* alpha-SnO (P4/nmm): rev-vdW-DF2 unit cell volume 71.67 Å³, number of atoms in the cell 4
* ZrWNb2N4 (P3m1, no. 156): TPSS unit cell volume (Z = 1) 87.90 Å³, volume per atom 10.99 Å³
* samarium orthoantimonate (P21/c, no. 14): r2SCAN unit cell volume (Z = 4) 312.7 Å³
* Zr6AlTe2 (P-62m, no. 189): r2SCAN unit cell volume 199.2 Å³, number of atoms in the cell 9
* HfTi5N6 (P-6m2, no. 187): PBEsol unit-cell volume (12 atoms) 115.9 Å³
* ScIr2Cd (Fm-3m, no. 225): HSE06 volume of the unit cell 264.7 Å³, number of atoms in the cell 16
* NaAgCl4 (P21/c, no. 14): r²SCAN+rVV10 conventional cell volume 289.2 Å³, number of atoms in the cell 12, volume per atom 24.10 Å³
* Sc2MoSi5 (I4mm, no. 107): r2SCAN conventional cell volume 243.4 Å³, number of atoms in the cell 16, volume per atom 15.22 Å³
* L10 NiFe (P4/mmm, no. 123): PBEsol cell volume V (2 atoms) 21.55 Å³, volume per atom 10.78 Å³
* PbO2 (Pnma): r²SCAN+rVV10 conventional cell volume 157.6 Å³, number of formula units Z 4
* Na4GaI5 (C2/m): r2SCAN unit cell volume (Z = 2) 686.6 Å³
* MgCdCu2O4 (Pm, no. 6): PBE (remark: doubtful: the cell isn't fully relaxed) volume of the conventional unit cell 105.0 Å³, number of formula units Z 1
* Ti2WIn (P4/mmm): HSE06 cell volume 69.15 Å³, number of formula units Z 1
* LaMn2C (P6222): PBE volume of the conventional unit cell 181.8 Å³, number of formula units Z 3, volume per atom 15.15 Å³
* Tl2Te3 (Cc): RPBE (remark: it relaxed far from the starting structure) cell volume V 838.4 Å³, number of formula units Z 4
* SnSi7Ge8 (P-4m2, no. 115): PET-OMAD-S (machine-learned potential) volume of the conventional unit cell (16 atoms) 352.4 Å³
* Sc3Cu3Se4S2 (Cm, no. 8): HSE06 cell volume V 486.0 Å³, number of formula units Z 2
* PdRh2 (Immm, no. 71): r2SCAN volume of the unit cell (Z = 2) 84.59 Å³
* TiIrRh (P2/c, no. 13): r2SCAN cell volume (24 atoms) 345.7 Å³, volume per atom 14.41 Å³
* CuZn4O5 (R3m): PBEsol cell volume (hexagonal axes, Z = 3) 351.1 Å³
* SrAg4Zn (P-6m2, no. 187): SevenNet-0 (machine-learned potential) conventional cell volume (Z = 1) 131.7 Å³, volume per atom 21.95 Å³
* PbSn5Se6 (C2/m): rev-vdW-DF2 volume of the conventional unit cell (24 atoms) 660.7 Å³, volume per atom 27.53 Å³
* CsCaP (P4/nmm): r²SCAN+D4 volume of the conventional unit cell (6 atoms) 207.3 Å³, volume per atom 34.55 Å³
* KLaNb2Se6 (P4/mmm, no. 123): PBE unit cell volume (Z = 1) 263.0 Å³
* PbCuO2 (Imma): r2SCAN unit cell volume (Z = 4) 226.6 Å³, volume per atom 14.16 Å³
* Ag2Cu4Ir (Imm2): PET-OMAD-S (machine-learned potential) cell volume V 186.7 Å³, number of atoms in the cell 14
* Zr2Ni2Pd (P4/mbm, no. 127): r2SCAN unit cell volume 158.9 Å³, number of formula units Z 2
* FeOCl-type hafnium chloronitride: HSE06+D3 unit cell volume (6 atoms) 112.3 Å³
* BST 50/50 (Fm-3m, no. 225): LDA unit-cell volume (40 atoms) 477.9 Å³
* InAl2P2As (I-4m2, no. 119): PET-OMAD-S (machine-learned potential) unit cell volume (Z = 2) 273.6 Å³
* MgTaPtAu (P4/mmm, no. 123): PBEsol volume of the unit cell (Z = 2) 131.4 Å³
* BiGaO3 (R3c, no. 161): PBE conventional cell volume (hexagonal axes, Z = 6) 382.1 Å³, volume per atom 12.74 Å³